Computed values

NaYbO2 in R-3m; MACE-MPA-0 (machine-learned potential); formation energy per atom: -2.16 eV atom⁻¹
Na<sub>2</sub>AgCoCl<sub>6</sub> in No. 164; PBEsol; formation energy per atom: -1.02 eV atom⁻¹
Cu₂MoTaTi₂ in No. 99; RPA@r2SCAN (remark: doubtful: it includes the strain energy of another functional's geometry); formation energy per atom: -0.12 eV atom⁻¹
HfMgTi<sub>2</sub>As<sub>2</sub> in No. 107; r2SCAN; formation energy per atom: -0.74 eV atom⁻¹
La<sub>3</sub>Ru in No. 62; r2SCAN; formation energy per atom: -0.25 eV atom⁻¹
thorium monosilicide (ThSi) in No. 62; vdW-DF2; formation energy per atom: -0.51 eV atom⁻¹; vs experiment: formation enthalpy = -126 kJ/mol (298 K)
Ge<sub>7</sub>S<sub>3</sub>Se<sub>4</sub> in No. 160; HSE06; formation energy per atom: -0.16 eV atom⁻¹
double perovskite cesium sodium iron chloride in No. 225; vdW-DF-cx; formation energy per atom: -1.68 eV atom⁻¹
Cr<sub>2</sub>S<sub>2</sub>ClI in No. 25; SCAN+rVV10 (remark: doubtful: it includes the strain energy of another functional's geometry); formation energy per atom: -1.14 eV atom⁻¹
Tl<sub>2</sub>TeS<sub>3</sub> in No. 62; r2SCAN+rVV10; formation energy per atom: -0.28 eV atom⁻¹
V<sub>2</sub>MnIr<sub>2</sub>Ru in No. 107; AM05 (remark: doubtful: it includes the strain energy of another functional's geometry); formation energy per atom: -0.19 eV atom⁻¹
Ti<sub>6</sub>MnGe<sub>2</sub> in No. 189; r2SCAN; formation energy per atom: -0.42 eV atom⁻¹
Pt<sub>2</sub>SnSiS<sub>2</sub> in No. 4; AM05; formation energy per atom: -0.60 eV atom⁻¹
K2SrCeTe4 in P2/m; r2SCAN+rVV10; formation energy per atom: -1.55 eV atom⁻¹
CaAg<sub>2</sub>TiO<sub>4</sub> in No. 15; HSE06; formation energy per atom: -2.04 eV atom⁻¹
TiCo<sub>6</sub>Al<sub>5</sub> in No. 65; r2SCAN; formation energy per atom: -0.54 eV atom⁻¹